Calculated properties

At the HSE06 level, CdSiN2 [Pna21] shows a magnetic moment per formula unit of 0.00 μB.
According to r²SCAN, orthorhombic O4 Ti1 V1 [Pca2$_1$] has a magnetic moment of 1.00 μB per formula unit.
According to r²SCAN, Au3Cd [Pm-3m] has a total magnetic moment of 0.00 μB per formula unit.
At the LDA level, hexagonal Ga1 Sn1 Sr1 [P6$_3$mc] shows a magnetic moment of 0.00 μB/formula unit.
According to r²SCAN+rVV10, monoclinic Na1 Se2 Si1 [P2/m] has a net magnetic moment of 0.00 μB/formula unit.
According to HSEsol, monoclinic Al5 C20 N4 P1 Si18 [Pm] has a magnetic moment per formula unit of 0.00 μB.
At the r²SCAN level, cubic Pa1 Ru2 Tl1 [Fm$\bar{3}$m] shows a net magnetic moment per formula unit of 0.00 μB.
At the r²SCAN+rVV10 level, Pb3Re2O8F4 [C2] shows a net moment per formula unit of 0.00 μB.
At the r²SCAN level, orthorhombic I9 In2 Rb5 Tl2 [Immm] shows a magnetic moment of 0.00 μB per formula unit.
According to vdW-DF3-opt2, B2 HfCo has a total spin moment per formula unit of 0.00 μB.
At the r²SCAN+rVV10 level, orthorhombic Au1 Bi1 Te2 [Pnma] shows a magnetic moment of 0.00 μB per formula unit.
According to PBEsol, monoclinic Cu1 O8 V3 [C2/m] (remark: doubtful: the result may have an error that comes from the set-up or the analysis) has a magnetic moment of 0.03 μB per formula unit.